DFT results

At the r2SCAN meta-GGA level, AuNa$_{3}$S$_{2}$ in R$\bar{3}$c shows a Frohlich constant for electrons of 2.36, an electron polaron binding energy E$_{p}$ of 75 meV, a hole Fröhlich coupling constant of 2.96, a hole polaron binding energy of 95 meV, a h⁺ polaron eff. mass of 2.6 m₀ and a mean longitudinal optical phonon energy of 31 meV. At the r2SCAN meta-GGA level, Al$_{6}$HfSc$_{2}$ in P6/mmm shows a bare conduction-electron plasma energy E$_{p}$ of 4.43 eV, a lowest of the three principal unscreened plasma energies of 3.06 eV, a ħω of the lowest plasmon of 15.84 eV, a solar absorptivity of the opaque material of 44 %, a luminous transmittance of a 10 nm thick film of 24 % and a width of the photon-energy range with hyperbolic dispersion of 0.00 eV. At the r2SCAN meta-GGA level, ordered Cd$_{0.25}$Zn$_{0.75}$S in P$\bar{4}$3m shows a mean Bader charge on cadmium atoms of 0.92 e, a mean Bader charge on zinc atoms of 0.97 e and a mean Bader charge on sulfur atoms of -0.96 e. According to r2SCAN meta-GGA, Ga$_{3}$Ni$_{4}$Ba$_{2}$Ge in P$\bar{4}$m2 has a CIE L* of 78, a CIE 1976 a* coordinate of 0.00, a b* (CIELAB color) of 10 and a CIELAB chroma C* of 10. At the r2SCAN+rVV10 level, InAg$_{2}$NaCl$_{6}$ in R3 shows a m$_{e}$* in the ab plane of 0.42 m₀ and a conduction-band effective mass along c of 0.45 m₀. According to r2SCAN meta-GGA, the IrCa$_{3}$N (1 3 1) surface in Cmcm has a specific surface energy of 0.76 J m-2. According to r2SCAN with HSE06 band edges, H in an interstitial position (H$_{i}$) in MoBaO$_{4}$ in P2$_{1}$/m (remark: further charges may be stable) has a PL FWHM (300 K, hole capture, initial charge -1) of 0.90 eV. According to r2SCAN meta-GGA, AlZnTa in Amm2 has an optical dielectric constant (real part, 633 nm) of 4.3 and an imaginary permittivity ε″ at 633 nm of 24. At the r2SCAN+rVV10 level, Os$_{3}$O$_{8}$Br$_{2}$ in I4/mmm shows an elastic shear modulus of 61 GPa and a modulus of elasticity of 152 GPa. According to HSE06 hybrid DFT, Fe$_{2}$LiNaCl$_{8}$ in I$\bar{4}$m2 has a computed E$_{g}$ of 3.58 eV. According to r2SCAN meta-GGA, AlGa$_{8}$Zn$_{2}$ in C2/m has a mean atomic volume of 18.6 Å³/atom. At the r2SCAN meta-GGA level, the rhombohedral TaAgO$_{3}$ (10$\bar{1}$1) surface in R3c (top layer a half layer of AgO, then O) shows an average surface energy of 1.01 J m-2 and a tensile surface stress averaged over both faces and all in-plane directions of 0.7 N/m. At the r2SCAN meta-GGA level, Hf$_{6}$Sc$_{2}$N$_{9}$ in P$\bar{3}$1m shows a mean atomic volume of 12.2 Å³/atom. According to r2SCAN meta-GGA, Al$_{3}$Hf$_{3}$C in Fd$\bar{3}$m has an elastic shear modulus of 90 GPa and a modulus of elasticity of 224 GPa. According to r2SCAN meta-GGA, SnGaPt$_{4}$Sc$_{2}$ in Amm2 has a DOS(E$_{F}$) (with SOC) of 0.31 per eV per atom. At the r2SCAN+rVV10 level, C$_{12}$H$_{12}$N$_{10}$NiO$_{4}$S$_{2}$ in P$\bar{1}$ shows a C$_{45}$ of 2.9 GPa, a C$_{46}$ of 5.4 GPa and a C$_{56}$ of 5.2 GPa. At the r2SCAN meta-GGA level, TlP$_{5}$ in Pmc2$_{1}$ shows a largest longitudinal piezoelectric stress constant of 0.28 C/m², a maximum longitudinal piezoelectric strain coefficient of 7.2 pC/N, a largest shear piezoelectric strain coefficient of 13.4 pC/N, a magnitude of d$_{h}$ of 0.2 pC/N, a largest longitudinal open-circuit electric field per unit uniaxial stress of 55.6 mV m/N and a maximum thickness-shear electromechanical coupling coefficient k² of 1.7 %. According to r2SCAN meta-GGA, hexagonal K$_{3}$Sb has a compression modulus of 13 GPa. At the r2SCAN+rVV10 shifted to the HSE06 gap level, Tl$_{3}$SeF in P2$_{1}$/m shows a n(0) of 3.08, an ion-clamped dielectric constant of 9.49, an optical constant n at 589 nm of 3.68, a Δn(λ → ∞) of 0.384, a birefringence Δn at 589 nm of 0.747 and an energy at which direct absorption first reaches 1 per micrometre of 1.48 eV. According to r2SCAN meta-GGA, TiLaSbO$_{6}$ in P$\bar{3}$1c has a vibrational frequency with the highest IR intensity of 404 cm⁻¹, an I$_{IR}$ of the strongest band of 2456 km/mol, a total infrared absorption intensity of 9782 km/mol and a highest polar longitudinal optical phonon frequency of 714 cm⁻¹. At the r2SCAN meta-GGA level, D03 Fe3Be in Fm-3m shows a magnetic moment per atom of 1.91 μ_B/atom. At the r2SCAN meta-GGA level, Ni$_{2}$Zr$_{2}$Ge in P4/mbm shows a ħω_p of 3.89 eV, a root-mean-square Fermi velocity of 4.52 ×10⁵ m/s, a ρ$_{0}$ × λ of 15.3 ×10⁻¹⁶ Ω m², a minimum plasma frequency of 2.72 eV, a highest plasma frequency ω$_{p}$ in any direction of 5.53 eV and a ρλ along the most favorable axis of 7.84 ×10⁻¹⁶ Ω m². At the r2SCAN meta-GGA level, AlMoRu$_{2}$ in Fm$\bar{3}$m shows a compression modulus of 260 GPa. At the r2SCAN meta-GGA level, K6AuH2F3 in C2/m shows an electron effective mass along an axis tilted 24 degrees from [10$\bar{1}$] of 0.48 m₀, an electron effective mass along [010] of 0.66 m₀ and an electron effective mass along an axis tilted 18 degrees from [101] of 0.73 m₀. At the PET-OMAD-S (machine-learned potential) level, K$_{2}$LiNaS$_{2}$ in C2 shows a wavenumber of the lowest-lying optical phonon at the Brillouin zone centre (negative if imaginary) of 57.63 cm⁻¹. According to r2SCAN+rVV10, KTl2VO4 in Pmn21 has an in-plane electron effective mass of 0.68 m₀, an electron density-of-states effective mass of 1.5 m₀, an effective density of states for electrons at T = 300 K of 4.4e+19 per cm³, an energy offset of the second conduction band from the first of 0.40 eV, an effective hole mass of 1.7 m₀ and an in-plane m$_{h}$* of 1.2 m₀. According to r2SCAN meta-GGA, Cu$_{2}$Sr$_{3}$Ge$_{4}$ in C2/m has an imaginary part of the interband dielectric function at 3 eV of 10 and an imaginary part of the interband dielectric function at 5 eV of 6.2. At the r2SCAN meta-GGA level, Pt$_{15}$Mn$_{4}$Nb in P4/mmm shows an electric field gradient V$_{zz}$ at Nb of -0.49 ×10²¹ V/m², a quadrupole asymmetry parameter for niobium of 0.00, a magnitude of C$_{Q}$(Nb) of 3.80 MHz and a maximum niobium nuclear quadrupole resonance (NQR) frequency of 0.634 MHz. At the r2SCAN meta-GGA level, Rh$_{3}$RuY$_{2}$Si$_{4}$ in P$\bar{4}$m2 shows a bare conduction-electron plasma energy E$_{p}$ of 4.10 eV, a lowest of the three principal unscreened plasma energies of 3.79 eV, a ħω of the lowest plasmon of 17.25 eV, a solar absorptivity of the opaque material of 44 %, a luminous transmittance of a 10 nm thick film of 30 % and a width of the photon-energy range with hyperbolic dispersion of 0.00 eV. According to r2SCAN+rVV10, ordered SrTe$_{0.25}$S$_{0.75}$ in R$\bar{3}$m (at T = 600 K) has a phononic part of the thermal conductivity for heat flow along the crystallographic a axis of 2.4 W/(m·K), a LTC along the b-axis of 2.4 W/(m·K) and a phonon thermal conductivity parallel to c of 2.3 W/(m·K). At the r2SCAN meta-GGA level, Tb$_{2}$PS in R$\bar{3}$m shows a minimum plasma energy over polarizations of 5.01 eV, a median-to-maximum ratio of the plasma frequencies along the three principal axes of 1, a fraction of incident solar radiation absorbed by a flat surface of 47 %, a T$_{vis}$ (daylight, 200 nm thick film) of 15 %, a Q$_{LSP}$ (−ε′/ε″) at 555 nm of 0.00 and a spectral reflectance at 555 nm of 14 %. According to HSE06 hybrid DFT, ordered Hf$_{0.75}$Zr$_{0.25}$Si in Pm has a computed E$_{g}$ of 0.00 eV.